When hexagonal iron monosilicide in No. 191 is calculated with DFT-PBE, the unit cell volume is 78.17 Å³ and the number of atoms in the cell is 6.

We ran DFT-r2SCAN on rhombohedral W2TaTi2C5 in No. 166 and found that its volume of the conventional unit cell (hexagonal axes, Z = 3) is 319.5 Å³.

When hexagonal close-packed elemental tantalum is calculated with DFT-PBEsol, the conventional cell volume (2 atoms) is 36.29 Å³.

We ran DFT-r2SCAN on trigonal Al3GaN4 in No. 156 and found that its volume of the conventional unit cell is 85.20 Å³ and its number of formula units Z is 1.

We ran DFT-HSE06 on trigonal VTa3Hf2C6 in No. 156 and found that its conventional cell volume (Z = 1) is 132.9 Å³.

We ran r2SCAN+rVV10 on rhombohedral PuSbCl6 in No. 148 and found that its volume of the unit cell (hexagonal axes, Z = 3) is 677.8 Å³ and its volume per atom is 28.24 Å³.

We ran DFT-r2SCAN on YIn2 in Imma and found that its cell volume (12 atoms) is 307.8 Å³.

We ran rSCAN on palladium and found that its unit cell volume is 59.96 Å³ and its number of atoms in the cell is 4.